DFT results

## rhombohedral Cr₃Cu₂MnSe₈ (R3̄m, no. 166)
r²SCAN results
phonon contribution to the entropy (T = 50 K): 42 J/(mol K)
phonon contribution to the entropy (T = 100 K): 147 J/(mol K)
phonon contribution to the entropy (T = 200 K): 332 J/(mol K)
phonon contribution to the entropy (T = 298 K): 459 J/(mol K)
phonon contribution to the entropy (T = 600 K): 694 J/(mol K)
phonon contribution to the entropy (T = 1000 K): 872 J/(mol K)

## orthorhombic HfNiSi (Pnma, no. 62)
r²SCAN results
phonon contribution to the entropy (T = 50 K): 5.4 J/(mol K)
phonon contribution to the entropy (T = 100 K): 23.1 J/(mol K)
phonon contribution to the entropy (T = 200 K): 56.7 J/(mol K)
phonon contribution to the entropy (T = 298 K): 82.2 J/(mol K)
phonon contribution to the entropy (T = 600 K): 131.1 J/(mol K)
phonon contribution to the entropy (T = 1000 K): 168.6 J/(mol K)

## monoclinic Mg₅O₆V (C2/m, no. 12)
r2SCAN+U results
phonon contribution to the entropy (T = 50 K): 2 J/(mol K)
phonon contribution to the entropy (T = 100 K): 18 J/(mol K)
phonon contribution to the entropy (T = 200 K): 91 J/(mol K)
phonon contribution to the entropy (T = 298 K): 168 J/(mol K)
phonon contribution to the entropy (T = 600 K): 347 J/(mol K)
phonon contribution to the entropy (T = 1000 K): 492 J/(mol K)

## orthorhombic Cu₃MnS₂Se₂ (Cmm2, no. 35)
r²SCAN results
phonon contribution to the entropy (T = 50 K): 33.6 J/(mol K)
phonon contribution to the entropy (T = 100 K): 94.4 J/(mol K)
phonon contribution to the entropy (T = 200 K): 195.2 J/(mol K)
phonon contribution to the entropy (T = 298 K): 265.6 J/(mol K)
phonon contribution to the entropy (T = 600 K): 399.2 J/(mol K)
phonon contribution to the entropy (T = 1000 K): 500.0 J/(mol K)

## monoclinic Ca₂MnN₃ (C2/c, no. 15)
r²SCAN results
phonon contribution to the entropy (T = 50 K): 6.0 J/(mol K)
phonon contribution to the entropy (T = 100 K): 27.6 J/(mol K)
phonon contribution to the entropy (T = 200 K): 78.0 J/(mol K)
phonon contribution to the entropy (T = 298 K): 120.0 J/(mol K)
phonon contribution to the entropy (T = 600 K): 210.0 J/(mol K)
phonon contribution to the entropy (T = 1000 K): 283.2 J/(mol K)

## cubic GaIn₃O₆ (Ia3̄, no. 206)
r²SCAN results
phonon contribution to the entropy (T = 50 K): 11 J/(mol K)
phonon contribution to the entropy (T = 100 K): 45 J/(mol K)
phonon contribution to the entropy (T = 200 K): 126 J/(mol K)
phonon contribution to the entropy (T = 298 K): 196 J/(mol K)
phonon contribution to the entropy (T = 600 K): 349 J/(mol K)
phonon contribution to the entropy (T = 1000 K): 471 J/(mol K)

## tetragonal ZnAl₂S₄ (zinc thioaluminate) (I4̄, no. 82)
r²SCAN results
phonon contribution to the entropy (T = 50 K): 13.3 J/(mol K)
phonon contribution to the entropy (T = 100 K): 47.6 J/(mol K)
phonon contribution to the entropy (T = 200 K): 116.9 J/(mol K)
phonon contribution to the entropy (T = 298 K): 172.2 J/(mol K)
phonon contribution to the entropy (T = 600 K): 283.5 J/(mol K)
phonon contribution to the entropy (T = 1000 K): 371.0 J/(mol K)

## orthorhombic CuInS₄Sn (Imma, no. 74)
r²SCAN results
phonon contribution to the entropy (T = 50 K): 23.1 J/(mol K)
phonon contribution to the entropy (T = 100 K): 70.7 J/(mol K)
phonon contribution to the entropy (T = 200 K): 155.4 J/(mol K)
phonon contribution to the entropy (T = 298 K): 217.0 J/(mol K)
phonon contribution to the entropy (T = 600 K): 333.2 J/(mol K)
phonon contribution to the entropy (T = 1000 K): 420.7 J/(mol K)

## tetragonal Ba₂F₂Te (I4/mmm, no. 139)
r2SCAN+rVV10 results
phonon contribution to the entropy (T = 50 K): 28.5 J/(mol K)
phonon contribution to the entropy (T = 100 K): 75.5 J/(mol K)
phonon contribution to the entropy (T = 200 K): 145.0 J/(mol K)
phonon contribution to the entropy (T = 298 K): 191.5 J/(mol K)
phonon contribution to the entropy (T = 600 K): 276.0 J/(mol K)
phonon contribution to the entropy (T = 1000 K): 339.5 J/(mol K)

## Fe3ZnC (R-3m)
r²SCAN results
phonon contribution to the entropy (T = 50 K): 7.0 J/(mol K)
phonon contribution to the entropy (T = 100 K): 33.0 J/(mol K)
phonon contribution to the entropy (T = 200 K): 84.0 J/(mol K)
phonon contribution to the entropy (T = 298 K): 122.5 J/(mol K)
phonon contribution to the entropy (T = 600 K): 200.5 J/(mol K)
phonon contribution to the entropy (T = 1000 K): 262.0 J/(mol K)

## ZnP2O6 (Cc)
r²SCAN results
phonon contribution to the entropy (T = 50 K): 18.0 J/(mol K)
phonon contribution to the entropy (T = 100 K): 49.5 J/(mol K)
phonon contribution to the entropy (T = 200 K): 109.8 J/(mol K)
phonon contribution to the entropy (T = 298 K): 160.2 J/(mol K)
phonon contribution to the entropy (T = 600 K): 278.1 J/(mol K)
phonon contribution to the entropy (T = 1000 K): 380.7 J/(mol K)

## BiNF3 (C2/c)
r2SCAN+rVV10 results
phonon contribution to the entropy (T = 50 K): 27.5 J/(mol K)
phonon contribution to the entropy (T = 100 K): 64.0 J/(mol K)
phonon contribution to the entropy (T = 200 K): 122.0 J/(mol K)
phonon contribution to the entropy (T = 298 K): 163.5 J/(mol K)
phonon contribution to the entropy (T = 600 K): 243.0 J/(mol K)
phonon contribution to the entropy (T = 1000 K): 304.0 J/(mol K)

## rhombohedral AsAu₃S₃ (R3c, no. 161)
r²SCAN results
phonon contribution to the entropy (T = 50 K): 63.7 J/(mol K)
phonon contribution to the entropy (T = 100 K): 125.3 J/(mol K)
phonon contribution to the entropy (T = 200 K): 214.2 J/(mol K)
phonon contribution to the entropy (T = 298 K): 275.1 J/(mol K)
phonon contribution to the entropy (T = 600 K): 392.0 J/(mol K)
phonon contribution to the entropy (T = 1000 K): 479.5 J/(mol K)

## SrTiN2 (P4/nmm)
r²SCAN results
phonon contribution to the entropy (T = 50 K): 5.2 J/(mol K)
phonon contribution to the entropy (T = 100 K): 20.8 J/(mol K)
phonon contribution to the entropy (T = 200 K): 53.6 J/(mol K)
phonon contribution to the entropy (T = 298 K): 81.6 J/(mol K)
phonon contribution to the entropy (T = 600 K): 141.6 J/(mol K)
phonon contribution to the entropy (T = 1000 K): 190.4 J/(mol K)

## rhombohedral AlPSZn (R3m, no. 160)
r²SCAN results
phonon contribution to the entropy (T = 50 K): 7.6 J/(mol K)
phonon contribution to the entropy (T = 100 K): 27.6 J/(mol K)
phonon contribution to the entropy (T = 200 K): 67.6 J/(mol K)
phonon contribution to the entropy (T = 298 K): 99.6 J/(mol K)
phonon contribution to the entropy (T = 600 K): 163.6 J/(mol K)
phonon contribution to the entropy (T = 1000 K): 213.6 J/(mol K)

## trigonal MnO₆Pd₂ (P3̄1m, no. 162)
r2SCAN+rVV10 results
phonon contribution to the entropy (T = 50 K): 7.2 J/(mol K)
phonon contribution to the entropy (T = 100 K): 26.1 J/(mol K)
phonon contribution to the entropy (T = 200 K): 76.5 J/(mol K)
phonon contribution to the entropy (T = 298 K): 130.5 J/(mol K)
phonon contribution to the entropy (T = 600 K): 259.2 J/(mol K)
phonon contribution to the entropy (T = 1000 K): 367.2 J/(mol K)

## RbSm2CuS4 (Cmcm)
r²SCAN results
phonon contribution to the entropy (T = 50 K): 34.4 J/(mol K)
phonon contribution to the entropy (T = 100 K): 100.8 J/(mol K)
phonon contribution to the entropy (T = 200 K): 207.2 J/(mol K)
phonon contribution to the entropy (T = 298 K): 279.2 J/(mol K)
phonon contribution to the entropy (T = 600 K): 414.4 J/(mol K)
phonon contribution to the entropy (T = 1000 K): 515.2 J/(mol K)

## monoclinic HgTe₃Zn₂ (Cc, no. 9)
r2SCAN+rVV10 results
phonon contribution to the entropy (T = 50 K): 56.4 J/(mol K)
phonon contribution to the entropy (T = 100 K): 122.4 J/(mol K)
phonon contribution to the entropy (T = 200 K): 213.0 J/(mol K)
phonon contribution to the entropy (T = 298 K): 270.0 J/(mol K)
phonon contribution to the entropy (T = 600 K): 372.6 J/(mol K)
phonon contribution to the entropy (T = 1000 K): 448.8 J/(mol K)

## monoclinic Ag₂O₇Ru₂ (C2/m, no. 12)
r²SCAN results
phonon contribution to the entropy (T = 50 K): 42 J/(mol K)
phonon contribution to the entropy (T = 100 K): 103 J/(mol K)
phonon contribution to the entropy (T = 200 K): 208 J/(mol K)
phonon contribution to the entropy (T = 298 K): 287 J/(mol K)
phonon contribution to the entropy (T = 600 K): 454 J/(mol K)
phonon contribution to the entropy (T = 1000 K): 587 J/(mol K)

## monoclinic CaHPO₄·2H₂O (Cc, no. 9)
r2SCAN+rVV10 results
phonon contribution to the entropy (T = 50 K): 10 J/(mol K)
phonon contribution to the entropy (T = 100 K): 42 J/(mol K)
phonon contribution to the entropy (T = 200 K): 112 J/(mol K)
phonon contribution to the entropy (T = 298 K): 173 J/(mol K)
phonon contribution to the entropy (T = 600 K): 317 J/(mol K)
phonon contribution to the entropy (T = 1000 K): 446 J/(mol K)
measured: standard entropy = 47.1 cal/(mol K) for CaHPO4(H2O)2 (298.15 K, heat capacity calorimetry)

## tetragonal O₄PbZr (I4₁md, no. 109)
r²SCAN results
phonon contribution to the entropy (T = 50 K): 10.2 J/(mol K)
phonon contribution to the entropy (T = 100 K): 35.4 J/(mol K)
phonon contribution to the entropy (T = 200 K): 87.6 J/(mol K)
phonon contribution to the entropy (T = 298 K): 131.4 J/(mol K)
phonon contribution to the entropy (T = 600 K): 223.8 J/(mol K)
phonon contribution to the entropy (T = 1000 K): 297.6 J/(mol K)

## hexagonal AsInOSr (P6₃mc, no. 186)
r²SCAN results
phonon contribution to the entropy (T = 50 K): 17.6 J/(mol K)
phonon contribution to the entropy (T = 100 K): 49.2 J/(mol K)
phonon contribution to the entropy (T = 200 K): 99.2 J/(mol K)
phonon contribution to the entropy (T = 298 K): 134.4 J/(mol K)
phonon contribution to the entropy (T = 600 K): 200.8 J/(mol K)
phonon contribution to the entropy (T = 1000 K): 250.8 J/(mol K)

## KLiThSe3 (Cmcm)
r2SCAN+rVV10 results
phonon contribution to the entropy (T = 50 K): 34.2 J/(mol K)
phonon contribution to the entropy (T = 100 K): 91.2 J/(mol K)
phonon contribution to the entropy (T = 200 K): 173.4 J/(mol K)
phonon contribution to the entropy (T = 298 K): 227.4 J/(mol K)
phonon contribution to the entropy (T = 600 K): 328.8 J/(mol K)
phonon contribution to the entropy (T = 1000 K): 404.4 J/(mol K)

## BaLaCuTe3 (P21/m)
r2SCAN+rVV10 results
phonon contribution to the entropy (T = 50 K): 57.6 J/(mol K)
phonon contribution to the entropy (T = 100 K): 132.6 J/(mol K)
phonon contribution to the entropy (T = 200 K): 227.4 J/(mol K)
phonon contribution to the entropy (T = 298 K): 285.0 J/(mol K)
phonon contribution to the entropy (T = 600 K): 388.8 J/(mol K)
phonon contribution to the entropy (T = 1000 K): 465.0 J/(mol K)

## hexagonal lanthanum bromide (LaBr3)
r2SCAN+rVV10 results
phonon contribution to the entropy (T = 50 K): 26.4 J/(mol K)
phonon contribution to the entropy (T = 100 K): 72.0 J/(mol K)
phonon contribution to the entropy (T = 200 K): 133.6 J/(mol K)
phonon contribution to the entropy (T = 298 K): 172.0 J/(mol K)
phonon contribution to the entropy (T = 600 K): 240.8 J/(mol K)
phonon contribution to the entropy (T = 1000 K): 291.6 J/(mol K)
measured: standard entropy = 182 J/(mol K) (hexagonal, 298 K)

## orthorhombic NTiZr (Pmmn, no. 59)
r²SCAN results
phonon contribution to the entropy (T = 50 K): 3.3 J/(mol K)
phonon contribution to the entropy (T = 100 K): 15.3 J/(mol K)
phonon contribution to the entropy (T = 200 K): 42.0 J/(mol K)
phonon contribution to the entropy (T = 298 K): 64.2 J/(mol K)
phonon contribution to the entropy (T = 600 K): 110.4 J/(mol K)
phonon contribution to the entropy (T = 1000 K): 147.3 J/(mol K)

## KCa(CO3)F (P-6m2)
r²SCAN results
phonon contribution to the entropy (T = 50 K): 12.6 J/(mol K)
phonon contribution to the entropy (T = 100 K): 50.4 J/(mol K)
phonon contribution to the entropy (T = 200 K): 115.5 J/(mol K)
phonon contribution to the entropy (T = 298 K): 163.1 J/(mol K)
phonon contribution to the entropy (T = 600 K): 261.1 J/(mol K)
phonon contribution to the entropy (T = 1000 K): 342.3 J/(mol K)

## cubic AlFeNbRu (F4̄3m, no. 216)
r²SCAN results
phonon contribution to the entropy (T = 50 K): 2.8 J/(mol K)
phonon contribution to the entropy (T = 100 K): 19.6 J/(mol K)
phonon contribution to the entropy (T = 200 K): 62.4 J/(mol K)
phonon contribution to the entropy (T = 298 K): 95.6 J/(mol K)
phonon contribution to the entropy (T = 600 K): 161.2 J/(mol K)
phonon contribution to the entropy (T = 1000 K): 211.2 J/(mol K)

## Mn3WO6 (R-3)
r2SCAN+U results
phonon contribution to the entropy (T = 50 K): 15 J/(mol K)
phonon contribution to the entropy (T = 100 K): 57 J/(mol K)
phonon contribution to the entropy (T = 200 K): 146 J/(mol K)
phonon contribution to the entropy (T = 298 K): 219 J/(mol K)
phonon contribution to the entropy (T = 600 K): 373 J/(mol K)
phonon contribution to the entropy (T = 1000 K): 495 J/(mol K)

## orthorhombic CaCuIn₂ (Cmcm, no. 63)
r²SCAN results
phonon contribution to the entropy (T = 50 K): 22.0 J/(mol K)
phonon contribution to the entropy (T = 100 K): 64.0 J/(mol K)
phonon contribution to the entropy (T = 200 K): 123.6 J/(mol K)
phonon contribution to the entropy (T = 298 K): 161.6 J/(mol K)
phonon contribution to the entropy (T = 600 K): 230.0 J/(mol K)
phonon contribution to the entropy (T = 1000 K): 280.8 J/(mol K)

## monoclinic Cr₂MnNa₂Se₆ (C2/m, no. 12)
r²SCAN results
phonon contribution to the entropy (T = 50 K): 35 J/(mol K)
phonon contribution to the entropy (T = 100 K): 123 J/(mol K)
phonon contribution to the entropy (T = 200 K): 271 J/(mol K)
phonon contribution to the entropy (T = 298 K): 371 J/(mol K)
phonon contribution to the entropy (T = 600 K): 557 J/(mol K)
phonon contribution to the entropy (T = 1000 K): 695 J/(mol K)

## PrOs2B2 (Fddd)
r²SCAN results
phonon contribution to the entropy (T = 50 K): 15.0 J/(mol K)
phonon contribution to the entropy (T = 100 K): 45.5 J/(mol K)
phonon contribution to the entropy (T = 200 K): 95.5 J/(mol K)
phonon contribution to the entropy (T = 298 K): 133.0 J/(mol K)
phonon contribution to the entropy (T = 600 K): 210.0 J/(mol K)
phonon contribution to the entropy (T = 1000 K): 271.5 J/(mol K)